{"compound": "Sc4IrIn3", "space_group": "P4/mmm, tetragonal", "method": "r²SCAN", "unit cell volume [Å³]": 167.4, "number of atoms in the cell": 8}
{"compound": "Y2TlC", "space_group": "P6_3/mmc, hexagonal", "method": "r2SCAN+rVV10", "unit cell volume (Z = 2) [Å³]": 181.7}